Mn<sub>2</sub>FeRuN<sub>4</sub> (P1, no. 1) by r2SCAN => bare plasma frequency ω<sub>pl</sub> 1.84 eV, root-mean-square Fermi velocity 1.75 ×10⁵ m/s, ρ<sub>0λ</sub> product 27.6 ×10⁻¹⁶ Ω m², smallest principal plasma frequency 1.47 eV, plasma frequency along the direction where it is highest 2.07 eV, resistivity scaling figure of merit ρλ for the best axis 23.1 ×10⁻¹⁶ Ω m²
Fd-3m ZnCr2O4(100) on I4mm BaSrTi2O6(110) [perovskite (100)] by r2SCAN+rVV10 => ideal work of separation (W<sub>sep</sub>) 2.14 J/m2, minimum interfacial distance 1.90 Å, dipole potential step across the interface 1.44 eV
Li<sub>2</sub>Y<sub>2</sub>MgHfZr<sub>2</sub>N<sub>7</sub> (R3m, no. 160), spin-orbit: if heavy by the Boltzmann equation for a metal (r2SCAN, scaled by Ziman's formula, with PBEsol's spin-orbit correction) => electrical resistivity due to phonon scattering at 77 K in the Ziman approximation, using r2SCAN with any correction for spin-orbit interaction 3.21 μΩ·cm
KCe<sub>2</sub>Te<sub>6</sub> (Amm2, no. 38) by r2SCAN+rVV10 => density of states at the Fermi energy including spin-orbit interaction 0.53 per eV per atom
V<sub>3</sub>PdN (Pm-3m, no. 221) by LDA => N(E) within ~0.2 eV of E<sub>F</sub> 0.931 states/eV per atom, polycrystalline shear modulus in the Voigt-Reuss-Hill approximation 121.8 GPa, Hill-averaged Young's modulus 317.1 GPa, C<sub>11</sub> 465.9 GPa, C<sub>12</sub> 166.8 GPa, C<sub>44</sub> 106.2 GPa
Y<sub>3</sub>Cu<sub>3</sub>Sb<sub>4</sub> (I-43d, no. 220), (211)-oriented surface, outermost layer Sb, subsurface Y and, on the other side, outermost layer Cu, subsurface Sb by r2SCAN => mean specific surface energy 1.13 J/m2, mean direction-averaged surface stress (tensile positive) 1.1 N/m
HgInIBr<sub>4</sub> (C2/m, no. 12) by r2SCAN+rVV10 => electric field gradient V<sub>zz</sub> at In -13.5 ×10²¹ V/m², asymmetry parameter η of the In EFG tensor 0.64, magnitude of e²qQ/h at the In site 252 MHz, highest In NQR frequency 40.6 MHz, electric field gradient V<sub>zz</sub> at I 60.3 ×10²¹ V/m², asymmetry parameter η of the I EFG tensor 0.88
Ba<sub>2</sub>BiInS<sub>5</sub> (Cmc2<sub>1</sub>, no. 36), missing sulfur atom (VS), at (0, 0.5, 0.91), Wyckoff 4a by r2SCAN+rVV10 with HSE06 band edges (remark: further charges may be stable) => 0–0 transition energy for hole capture starting from charge state +1 1.28 eV, classical activation energy for non-radiative capture of a hole by the defect with charge +1 0.00 eV
Cs<sub>2</sub>KPuO<sub>5</sub> (Immm, no. 71) by r2SCAN+U => mean Bader atomic volume of cesium 34.1 Å3, mean Bader atomic volume of potassium 21.9 Å3, mean Bader atomic volume of plutonium 12.9 Å3, mean Bader atomic volume of oxygen 16.4 Å3
Fe5Ga3Sn2 (Cmcm) by r2SCAN+SOC => spin contribution to the magnetization 0.89 T
Mg<sub>2</sub>VO<sub>3</sub> (Immm, no. 71) by HSE06 => computed smallest direct gap 3.36 eV, ρ 4.30 g/cm3, energy above the convex hull of competing phases 0 meV/atom
LuTaN<sub>2</sub> (P6<sub>3</sub>/mmc, no. 194) by PBEsol => N(E) within ~0.2 eV of E<sub>F</sub> 0.024 states/eV per atom, polycrystalline shear modulus in the Voigt-Reuss-Hill approximation 195.3 GPa, Hill-averaged Young's modulus 474.6 GPa, C<sub>11</sub> 528.6 GPa, C<sub>12</sub> 153.0 GPa, C<sub>13</sub> 147.9 GPa
K<sub>3</sub>Ta<sub>3</sub>O<sub>6</sub>(BO<sub>3</sub>)<sub>2</sub> (P-62m, no. 189), holes in the valence band by r2SCAN+SOC (remark: The holes are so heavy that they may hop rather than move in bands, which the calculation assumes) => thermopower S with 1e+18 carriers/cm³ at 900 K 872 μV K⁻¹, thermopower S with 1e+19 carriers/cm³ at 900 K 674 μV K⁻¹, thermopower S with 1e+20 carriers/cm³ at 900 K 476 μV K⁻¹, thermopower S with 1e+21 carriers/cm³ at 900 K 280 μV K⁻¹
Ti<sub>2</sub>SbTe<sub>2</sub> (R-3m, no. 166), 121Sb Mössbauer spectrum by r2SCAN+rVV10 => antimony isomer shift referenced to InSb 1.19 mm/s, eQV_zz(Sb) 2.37 mm/s, electric field gradient V<sub>zz</sub> at Sb -5.41 ×10²¹ V/m², asymmetry parameter η of the Sb EFG tensor 0.00
La<sub>5</sub>As<sub>4</sub>S (Fmmm, no. 69), substitutional bismuth on the arsenic site (BiAs) (site 1 of 2), 1 of 12 replaced by r2SCAN => substitution energy 1.6 eV
InAlSb<sub>2</sub> (I-42d, no. 122), substitutional magnesium on the indium site (MgIn) by HSE06 => (0/−) thermodynamic transition level above the valence band edge 0.03 eV, (0/−) thermodynamic transition level below the conduction band edge 1.30 eV